Crystal; Symmetry; Method; Result
C13H13NO6; P-1; HSE06 hybrid DFT; calculated band gap 2.96 eV
BaAu2Si; I-42d; r2SCAN meta-GGA; "mean Bader atomic volume of barium 30.8 Å³; mean Bader atomic volume of gold 32.5 Å³; mean Bader atomic volume of silicon 20.8 Å³"
C2H6Te2; C2/c; HSE06 hybrid DFT; "calculated direct band gap 2.11 eV; calculated SOC-corrected band gap 2.10 eV; calculated smallest direct gap including spin–orbit coupling (SOC) 2.10 eV"
CoNi9Sb2; P4/mmm; r2SCAN+SOC; spin-only magnetisation 0.34 T